Calculated properties

Compound  Space group  Theory  Remark  Result
AgLa$_2$Mg$_3$  No. 212  r²SCAN  -  magnetic moment 0.00 μB per formula unit
AgSbY  No. 216  r2SCAN+rVV10  -  total magnetic moment 0.00 μB/formula unit
Cs2CuSbCl6  Fm-3m  r2SCAN+rVV10  -  magnetic moment 0.00 μB/formula unit
BiZr4Te3  Pmmn  r²SCAN  -  magnetic moment 0.00 μB per formula unit
CFeGaMn$_2$  No. 123  PBE  doubtful  total magnetic moment 4.07 μB/formula unit
BCsFeO$_{11}$P$_3$  No. 62  r2SCAN+U  -  magnetic moment 0.00 μB per formula unit
FeO$_6$Pa$_2$  No. 71  r2SCAN+U  -  net moment 0.00 μB/formula unit
AlVO3  R3c  r²SCAN  -  total magnetization 2.0 μB per formula unit
CoFeRhV  No. 47  PBEsol+SOC  another spin order may be lower  total spin moment per formula unit 1.21 μB
Pd$_2$SSe  No. 14  r2SCAN+rVV10  -  net moment 0.00 μB/formula unit
Sb$_2$SiTe$_5$  No. 147  r2SCAN+rVV10  -  net magnetic moment 0.00 μB per formula unit
Ca2Pd2Al  C2/c  r²SCAN  -  magnetic moment 0.00 μB/formula unit
GeIrY  No. 62  r²SCAN  -  magnetic moment 0.00 μB per formula unit
Nb3Fe8Al  R3m  r²SCAN  -  total magnetic moment per formula unit 15.92 μB
Li$_6$NaNbO$_6$  No. 166  r²SCAN  -  net magnetisation per formula unit 0.00 μ_B
Cs3Ni2I7  I4/mmm  r2SCAN+rVV10  -  net moment 0.00 μB/formula unit